Calculated properties

| compound | symmetry | theory | volume-normalised absorption cross-section of a small spherical particle in water over 400–700 nm [μm²/μm³] | volume-normalised absorption cross-section of a small spherical particle in water over 700–1350 nm [μm²/μm³] |
|---|---|---|---|---|
| Sn3Pt4PdCa2 | P-4m2 | r²SCAN | 24 | 5.7 |
| PtMg11La | C2/m | r²SCAN | 16 | 3.4 |
| Al2Zn2AgCu2 | C2/m | r²SCAN | 13 | 2.6 |
| Zn5Au4Ni | P4/mmm | r²SCAN | 19 | 2.0 |
| Zn5Ir2Ca | Immm | r²SCAN | 20 | 6.6 |
| La4CaSb5 | Immm | r2SCAN+rVV10 | 12 | 8.7 |
| Ga8NiLa2 | P4/mmm | r²SCAN | 13 | 3.6 |
| FeCo2Si | P4/mmm | r²SCAN | 12 | 7.1 |